Within r2SCAN, Ni3As2 (space group C2/m) is found to have a nearest neighbours (Ni–As) of 2.30 Å.

La4PN2Te2 (space group C2/m) was studied in r2SCAN+rVV10, where its nearest neighbours (La–N) equals 2.22 Å, its nearest neighbours (La–P) equals 2.96 Å and its nearest neighbours (La–Te) equals 3.46 Å.

Within r2SCAN+rVV10, MnAt2 (space group P-3m1) is found to have a nearest neighbours (Mn–At) of 2.99 Å.

Within r2SCAN, Ce6Am4O19 (space group Cm) is found to have a nearest neighbours (Ce–O) of 2.22 Å and a nearest neighbours (Am–O) of 2.31 Å.

ScNiSn (space group Pnma) was studied in r2SCAN, where its nearest neighbours (Ni–Sn) equals 2.52 Å and its nearest neighbours (Sc–Ni) equals 2.89 Å.

CaMgZn (space group P-62m) was studied in r2SCAN, where its nearest neighbours (Mg–Zn) equals 2.83 Å and its nearest neighbours (Ca–Zn) equals 3.15 Å.

Within r2SCAN+rVV10, Tl3InSn3S8 (space group R-3m) is found to have a nearest neighbours (In–S) of 2.64 Å, a nearest neighbours (Sn–S) of 2.65 Å and a nearest neighbours (Tl–S) of 3.14 Å.

Within r2SCAN+U, SrCaCoF7 (space group Pnma) is found to have a nearest neighbours (Co–F) of 1.84 Å, a nearest neighbours (Ca–F) of 2.26 Å and a nearest neighbours (Sr–F) of 2.42 Å.

Within r2SCAN, Sc2WRu5B2 (space group P4/mbm) is found to have a nearest neighbours (Ru–B) of 2.20 Å, a nearest neighbours (W–Ru) of 2.61 Å and a nearest neighbours (Sc–B) of 2.72 Å.

Within r2SCAN+U, NiGeO3 (space group Pmma) is found to have a nearest neighbours (Ge–O) of 1.73 Å and a nearest neighbours (Ni–O) of 1.98 Å.

BeZnGe2As4 (space group I-4) was studied in r2SCAN, where its nearest neighbours (Be–As) equals 2.28 Å, its nearest neighbours (Ge–As) equals 2.43 Å and its nearest neighbours (Zn–As) equals 2.43 Å.

Within r2SCAN, NbV2Sb (space group Ama2) is found to have a nearest neighbours (Nb–V) of 2.52 Å, a nearest neighbours (V–V) of 2.52 Å and a nearest neighbours (V–Sb) of 2.77 Å.